DFT results

compound & space group & case & method & remark & defect formation energy with E_F halfway between the VBM and CBM [eV] \\
\hline
SrZr4(PO4)6 & R-3 & interstitial H, in the growth that favours it most & r²SCAN with HSE06 band edges & - & 0.98 \\
WMo3S8 & #187 & sulfur monovacancy, Wyckoff site 2h, x = 1/3, y = 2/3, z = 0.44, optimal growth conditions for forming this defect & r²SCAN+rVV10 with HSE06 band edges & - & 1.77 \\
α-V2O5 & - & interstitial vanadium, at the allowed chemical potentials that minimize its formation energy & r²SCAN+rVV10 with HSE06 band edges & further charges may be stable & -0.39 \\
Be4Te3Se & P-4m2 & interstitial Se, in the growth that favours it most & r²SCAN with HSE06 band edges & further charges may be stable & 2.95 \\
GaAlP2 & #115 & aluminum antisite on the gallium site, at the allowed chemical potentials that minimize its formation energy & r²SCAN with HSE06 band edges & - & -0.02 \\
Al2SbAs & #115 & samarium dopant on an aluminum site, at the allowed chemical potentials that minimize its formation energy & r²SCAN+rVV10 with HSE06 band edges & - & 2.26 \\
KLaS2 & #166 & potassium antisite on the lanthanum site, at the allowed chemical potentials that minimize its formation energy & r²SCAN+rVV10 with HSE06 band edges & - & 0.54 \\
Sc2TeO6 & #136 & interstitial tellurium, at the allowed chemical potentials that minimize its formation energy & r²SCAN with HSE06 band edges & further charges may be stable & 5.95 \\
GaSe & #12 & phosphorus dopant on a selenium site, Wyckoff 4i, x = 0.34, y = 0, z = 0.32, growth conditions giving the defect its lowest formation energy & r²SCAN+rVV10 with HSE06 band edges & - & 0.72 \\
Cu4SiP8 & #88 & sulfur dopant on a phosphorus site, 16f (0.09, 0.14, 0.37), growth conditions giving the lowest defect formation energy & r²SCAN with HSE06 band edges & - & 1.20 \\
cubic Mg2Ge & - & interstitial lithium, at the allowed chemical potentials that minimize its formation energy & r²SCAN with HSE06 band edges & - & 0.16 \\
Ca3Al2P4 & #15 & aluminum antisite on the calcium site, 4e site at (0, 0.1, 0.25), most favorable growth conditions for the defect & r²SCAN with HSE06 band edges & - & 1.47 \\
AuOF & #148 & carbon dopant on an oxygen site, Δμ from equilibrium with the host's decomposition products & r²SCAN with HSE06 band edges & further charges may be stable & 6.62 \\
Li4TaNb3O12 & R3 & interstitial H, in the growth that favours it most & r²SCAN with HSE06 band edges & - & -0.10 \\
WOBr4 & I4 & O vacancy, in equilibrium with the phases into which the crystal would decompose & r²SCAN+rVV10 with HSE06 band edges & further charges may be stable & 0.44 \\
Al2Ge2O7 & #15 & chlorine dopant on an oxygen site, 4e site at (0, 0.67, 0.25), most favorable growth conditions for the defect & r²SCAN with HSE06 band edges & - & 1.20 \\
PtI3 & C2/c & O on I's site, site 8f at 0.14 0.1 0.12, in equilibrium with the phases into which the crystal would decompose & r²SCAN+rVV10 with HSE06 band edges & - & 1.81 \\
Ag3AsS4 & Pmn21 & N on S's site, site 2a at 0 0.1 0.61, in the growth that favours it most & r²SCAN with HSE06 band edges & - & 3.45 \\
sulvanite Cu3VS4 & #215 & fluorine dopant on a sulfur site, at the allowed chemical potentials that minimize its formation energy & r²SCAN with HSE06 band edges & - & 1.83 \\
GaAs & - & interstitial chlorine, at the allowed chemical potentials that minimize its formation energy & r²SCAN with HSE06 band edges & - & 3.36 \\
CuBS2 & I-42d & F on S's site, in the growth that favours it most & r²SCAN with HSE06 band edges & - & 2.08 \\
Mg3Se2S & #9 & nitrogen dopant on a selenium site, Wyckoff 4a (0.38, 0.25, 0.63), at the chemical potential limit that most favors the defect & r²SCAN+rVV10 with HSE06 band edges & - & 1.55 \\
In2AlSb3 & #119 & interstitial antimony, at the allowed chemical potentials that minimize its formation energy & r²SCAN+rVV10 with HSE06 band edges & - & 2.66 \\
Ca2BiO2(AsO4) & #36 & lanthanum dopant on a calcium site, at the allowed chemical potentials that minimize its formation energy & r²SCAN with HSE06 band edges & - & 0.35 \\